Calculated properties

crystal & symmetry & system & method & density of states mass of all valleys at 300 K [m_e] & effective density of states at 300 K [×10¹⁹ per cm³] & modelled Seebeck coefficient at 1e18 per cm3 at 300 K [μV/K] & modelled highest power factor at 300 K [μW/(cm K²)] & electronic permittivity & static permittivity \\
\hline
wurtzite silicon carbide & - & conduction-band electrons & PBEsol on HSE06 bands & 0.56 & 1.0 & -370 & 79 & 6.40 & 9.9 \\
stannite Cu2ZnGeS4 & I-42m & holes & PBEsol on HSE06 bands + SOC & 1.2 & 3.1 & 500 & 21 & 7.50 & 10.0 \\